Compound	Symmetry	Functional	Result
K₂BaI₄	No. 12	r2SCAN+rVV10	heat of formation -1.8 eV per atom
YRuAl	No. 189	HSEsol	bulk elastic modulus 125 GPa